Crystal & Space group & System & Method & Remark & Result \\
\hline
triclinic Ag₂Mo₂O₇ & - & Sr(Ag), crystallographic site 2i, (x, y, z) = (0.23, 0.73, 0.54) & r2SCAN with HSE06 band edges & further charges may be stable & (0/+) thermodynamic transition level above the valence band edge 2.52 eV; (0/+) thermodynamic transition level below the conduction band edge 0.56 eV \\
tetragonal NdSF & P4/nmm & Hᵢ & HSE06 hybrid DFT & 4f levels left out & (0/+) thermodynamic transition level above the valence band edge 2.13 eV; (0/+) thermodynamic transition level below the conduction band edge 0.02 eV \\
m-HfO₂ & - & Ti(Hf) & HSE06 hybrid DFT & - & (0/+) thermodynamic transition level above the valence band edge 0.31 eV; (0/+) thermodynamic transition level below the conduction band edge 5.38 eV; (-/0) thermodynamic transition level above the valence band edge 3.74 eV; (-/0) thermodynamic transition level below the conduction band edge 1.95 eV; (2-/-) thermodynamic transition level above the valence band edge 5.31 eV; (2-/-) thermodynamic transition level below the conduction band edge 0.38 eV \\
Bi2Al4O9 & Pbam & N on O's site, site 4g at 0.14 0.07 0 & r2SCAN with HSE06 band edges & further charges may be stable & (0/2+) thermodynamic transition level above the valence band edge 0.67 eV; (0/2+) thermodynamic transition level below the conduction band edge 3.42 eV; (-/0) thermodynamic transition level above the valence band edge 1.72 eV; (-/0) thermodynamic transition level below the conduction band edge 2.38 eV \\
tetragonal SrS₂ & I4/mcm & Hᵢ & r2SCAN with HSE06 band edges & - & (-/0) thermodynamic transition level above the valence band edge 0.63 eV; (-/0) thermodynamic transition level below the conduction band edge 1.72 eV \\
rhombohedral CsMgH₃ & R3̄m & K(Cs), crystallographic site 3a located at 0, 0, 0 & DD-RSH-CAM & - & (0/2+) thermodynamic transition level above the valence band edge 1.85 eV; (0/2+) thermodynamic transition level below the conduction band edge 3.16 eV \\
alpha-quartz GeO₂ & P3₁21 & V(Ge)–Hf(Ge) center & r2SCAN meta-GGA & the host may rearrange around Hf_Ge–v_Ge(+1) & (0/+) thermodynamic transition level above the valence band edge -0.41 eV \\
triclinic Nb₂O₅ & P1 & C(O), crystallographic site 1a located at 0.44, 0.32, 0.56 & r2SCAN with HSE06 band edges & - & (+/2+) thermodynamic transition level above the valence band edge 1.29 eV; (+/2+) thermodynamic transition level below the conduction band edge 1.76 eV; (2-/-) thermodynamic transition level above the valence band edge 1.76 eV; (2-/-) thermodynamic transition level below the conduction band edge 1.29 eV \\
triclinic BaZnP₂O₇ & P1̄ & Al(Zn) & r2SCAN with HSE06 band edges & - & (0/+) thermodynamic transition level above the valence band edge 5.33 eV; (0/+) thermodynamic transition level below the conduction band edge 1.18 eV \\
monoclinic Sr₂Ge₃O₈ & C2/m & C(O), crystallographic site 4i, (x, y, z) = (0.09, 0, 0.4) & HSE06 hybrid DFT & - & (2+/4+) thermodynamic transition level above the valence band edge 2.77 eV; (2+/4+) thermodynamic transition level below the conduction band edge 1.89 eV; (+/2+) thermodynamic transition level above the valence band edge 2.77 eV; (+/2+) thermodynamic transition level below the conduction band edge 1.89 eV; (2-/-) thermodynamic transition level above the valence band edge 3.82 eV; (2-/-) thermodynamic transition level below the conduction band edge 0.84 eV \\
tetragonal Cu₂MgO₄ & I4₁/a & Al(Mg) & r2SCAN with HSE06 band edges & - & (0/+) thermodynamic transition level above the valence band edge 2.00 eV; (0/+) thermodynamic transition level below the conduction band edge 0.12 eV \\
tetragonal Ga₂SbSe₄ & P4/nnc & I(Se) & DD-RSH-CAM & - & (3-/+) thermodynamic transition level above the valence band edge 1.94 eV; (3-/+) thermodynamic transition level below the conduction band edge 0.76 eV \\
trigonal ordered Mg₀.₅Hg₀.₅Se & P3m1 & Li(Mg) & HSE06 hybrid DFT & - & (-/0) thermodynamic transition level above the valence band edge 0.06 eV; (-/0) thermodynamic transition level below the conduction band edge 1.08 eV \\
orthorhombic Y₃AlO₆ & Cmc2₁ & V(O), Wyck. 8b, frac. coords. 0.16 0.02 0.27 & DD-RSH-CAM & further charges may be stable & (2-/-) thermodynamic transition level above the valence band edge 7.05 eV; (2-/-) thermodynamic transition level below the conduction band edge 0.46 eV \\
tetragonal ZnAl₂Te₄ & I4̄ & Hᵢ & r2SCAN+rVV10 with HSE06 band edges & - & (-/+) thermodynamic transition level above the valence band edge 1.04 eV; (-/+) thermodynamic transition level below the conduction band edge 1.40 eV \\
monoclinic InSiTe₃ & C2/m & V(In) & r2SCAN+rVV10 with HSE06 band edges & further charges may be stable & (+/2+) thermodynamic transition level above the valence band edge 0.18 eV; (+/2+) thermodynamic transition level below the conduction band edge 0.92 eV; (2-/+) thermodynamic transition level above the valence band edge 0.52 eV; (2-/+) thermodynamic transition level below the conduction band edge 0.57 eV; (3-/2-) thermodynamic transition level above the valence band edge 0.84 eV; (3-/2-) thermodynamic transition level below the conduction band edge 0.26 eV \\
monoclinic AgGaTeSe & Cc & V(Se) & r2SCAN+rVV10 with HSE06 band edges & - & (0/2+) thermodynamic transition level above the valence band edge 0.24 eV; (0/2+) thermodynamic transition level below the conduction band edge 1.05 eV; (-/0) thermodynamic transition level above the valence band edge 0.44 eV; (-/0) thermodynamic transition level below the conduction band edge 0.85 eV; (2-/-) thermodynamic transition level above the valence band edge 1.10 eV; (2-/-) thermodynamic transition level below the conduction band edge 0.19 eV \\
monoclinic ZrO₂ & - & V(O)–Sr(Zr) center & PBE0 & at or just beyond a band edge in HSE06 & (3-/2-) thermodynamic transition level above the valence band edge 5.66 eV; (3-/2-) thermodynamic transition level below the conduction band edge 0.31 eV \\
HfSiO4 & I41/amd & N on O's site & r2SCAN meta-GGA & - & (+/2+) thermodynamic transition level above the valence band edge 0.16 eV; (0/+) thermodynamic transition level above the valence band edge 0.56 eV; (-/0) thermodynamic transition level above the valence band edge 1.80 eV \\
orthorhombic CuScHfSe₄ & Imma & Al(Hf) & HSE06 hybrid DFT & - & (-/0) thermodynamic transition level above the valence band edge 0.00 eV; (-/0) thermodynamic transition level below the conduction band edge 0.59 eV \\
monoclinic Rb₄ThMo₄O₁₆ & C2/c & Oᵢ & r2SCAN with HSE06 band edges & further charges may be stable & (+/2+) thermodynamic transition level above the valence band edge 0.11 eV; (+/2+) thermodynamic transition level below the conduction band edge 5.04 eV; (0/+) thermodynamic transition level above the valence band edge 1.45 eV; (0/+) thermodynamic transition level below the conduction band edge 3.69 eV; (2-/0) thermodynamic transition level above the valence band edge 2.95 eV; (2-/0) thermodynamic transition level below the conduction band edge 2.20 eV \\
orthorhombic WO₃ & Pbcn & Cl(O), crystallographic site 8d, x/a = 0.22, y/b = 0.49, z/c = 0.01 & HSE06 hybrid DFT & further charges may be stable & (0/+) thermodynamic transition level above the valence band edge 2.88 eV; (0/+) thermodynamic transition level below the conduction band edge 0.00 eV \\
orthorhombic BaAl₄O₇ & Pmn2₁ & Alᵢ & HSE06 hybrid DFT & further charges may be stable & (2+/3+) thermodynamic transition level above the valence band edge 2.78 eV; (2+/3+) thermodynamic transition level below the conduction band edge 3.28 eV; (+/2+) thermodynamic transition level above the valence band edge 4.18 eV; (+/2+) thermodynamic transition level below the conduction band edge 1.88 eV; (0/+) thermodynamic transition level above the valence band edge 6.01 eV; (0/+) thermodynamic transition level below the conduction band edge 0.05 eV \\
orthorhombic ordered Cd₀.₅Zn₀.₅Se & Pmn2₁ & Li(Cd) & HSE06 hybrid DFT & - & (0/+) thermodynamic transition level above the valence band edge 0.01 eV; (0/+) thermodynamic transition level below the conduction band edge 1.84 eV; (-/0) thermodynamic transition level above the valence band edge 0.07 eV; (-/0) thermodynamic transition level below the conduction band edge 1.78 eV \\
triclinic Al₁₇O₂₁N₃ & P1 & C(O), crystallographic site 1a located at 0.15, 0.9, 0.17 & HSE06 hybrid DFT & further charges may be stable & (2+/4+) thermodynamic transition level above the valence band edge 1.04 eV; (2+/4+) thermodynamic transition level below the conduction band edge 4.83 eV; (+/2+) thermodynamic transition level above the valence band edge 1.09 eV; (+/2+) thermodynamic transition level below the conduction band edge 4.78 eV; (0/+) thermodynamic transition level above the valence band edge 1.81 eV; (0/+) thermodynamic transition level below the conduction band edge 4.06 eV \\
orthorhombic ZnGeN₂ & - & Sm(Zn) & HSE06 hybrid DFT & further charges may be stable; 4f levels left out & (0/+) thermodynamic transition level above the valence band edge 3.22 eV; (0/+) thermodynamic transition level below the conduction band edge 0.03 eV \\
orthorhombic perovskite LaInO₃ & - & V(In) & HSE06 hybrid DFT & further charges may be stable & (+/3+) thermodynamic transition level above the valence band edge 0.57 eV; (+/3+) thermodynamic transition level below the conduction band edge 3.73 eV; (3-/+) thermodynamic transition level above the valence band edge 1.23 eV; (3-/+) thermodynamic transition level below the conduction band edge 3.08 eV \\
C10H12CdN4O4 & P-1 & O vacancy, site 2i at 0.13 0.29 0.89 & r2SCAN+rVV10 with HSE06 band edges & - & (0/2+) thermodynamic transition level above the valence band edge 1.63 eV; (0/2+) thermodynamic transition level below the conduction band edge 3.30 eV; (-/0) thermodynamic transition level above the valence band edge 4.15 eV; (-/0) thermodynamic transition level below the conduction band edge 0.78 eV \\
orthorhombic CuInHfS₄ & Imma & Mg(Cu) & HSE06 hybrid DFT & further charges may be stable & (0/+) thermodynamic transition level above the valence band edge 1.29 eV; (0/+) thermodynamic transition level below the conduction band edge 0.01 eV \\
tetragonal CuHg₂AlSe₄ & I4̄ & V(Cu) & r2SCAN+rVV10 with HSE06 band edges & - & (-/0) thermodynamic transition level above the valence band edge 0.02 eV; (-/0) thermodynamic transition level below the conduction band edge 0.85 eV \\
Cu2ZnSiSe2S2 & C2 & Cu vacancy & HSE06 hybrid DFT & - & (-/0) thermodynamic transition level above the valence band edge 0.11 eV; (-/0) thermodynamic transition level below the conduction band edge 1.95 eV \\
monoclinic PtTeSe₄ & C2/m & As(Se), crystallographic site 4i, (x, y, z) = (0.38, 0, 0.09) & HSE06 hybrid DFT & - & (-/0) thermodynamic transition level above the valence band edge 0.00 eV; (-/0) thermodynamic transition level below the conduction band edge 0.43 eV \\